Calculated properties

crystal  symmetry  method  remark  result
dihafnium sulfide (Hf2S)  #194  r²SCAN  -  states at the Fermi level 0.37 per eV per atom
AuLaN  #129  HSE  doubtful: it includes the strain energy of another functional's geometry  energy of formation -0.9 eV/atom